compound	space group	case	theory	result
(100)-oriented tetragonal CaZn3Al surface	I4mm, no. 107	4.2-Å-thick slab	r²SCAN+D3(BJ)	density of states within about 0.2 eV of the Fermi energy 0.551 states/eV per atom
orthorhombic Co5Fe	Cmmm, no. 65	at the lattice parameters of Cu5Fe	BLYP	density of states within about 0.2 eV of the Fermi energy 1.049 states/eV per atom; spin polarization around the Fermi energy -72.11 %; largest local spin magnetic moment μ_spin 2.670 μ_B
Nb5Cr	Cmmm	-	DFT-PBEsol	density of states within about 0.2 eV of the Fermi energy 1.256 states/eV per atom
VWTaRu	F-43m	-	DFT (LDA)	density of states within about 0.2 eV of the Fermi energy 0.762 states/eV per atom; Voigt–Reuss–Hill shear modulus 116.4 GPa; isotropic Young's modulus in the Voigt–Reuss–Hill (VRH) scheme 306.8 GPa; elastic tensor component C11 464.3 GPa; elastic tensor component C12 189.4 GPa; elastic tensor component C44 104.2 GPa
Sr2RuAlSe6	Fm-3m	-	PBEsol+SOC	density of states within about 0.2 eV of the Fermi energy 0.910 states/eV per atom; largest local spin magnetic moment μ_spin 0.710 μ_B; largest single-atom μ_orb (magnitude) 0.007 μ_B
hexagonal Sc2TeSe	P-6m2, no. 187	-	DFT-PBEsol	density of states within about 0.2 eV of the Fermi energy 0.704 states/eV per atom; average band velocity magnitude at E_F 3.052 10⁵ m/s; Voigt–Reuss–Hill shear modulus 44.95 GPa; isotropic Young's modulus in the Voigt–Reuss–Hill (VRH) scheme 113.4 GPa; elastic tensor component C11 115.8 GPa; elastic tensor component C12 40.27 GPa
tetragonal Pt5ZnP	P4/mmm, no. 123	under 5 GPa	DFT-r2SCAN	density of states within about 0.2 eV of the Fermi energy 0.411 states/eV per atom
Pt8Sb	I4/mmm	-	DFT-PBEsol	density of states within about 0.2 eV of the Fermi energy 1.038 states/eV per atom; Voigt–Reuss–Hill shear modulus 54.89 GPa; isotropic Young's modulus in the Voigt–Reuss–Hill (VRH) scheme 153.7 GPa; elastic tensor component C11 343.5 GPa; elastic tensor component C12 196.7 GPa; elastic tensor component C13 229.1 GPa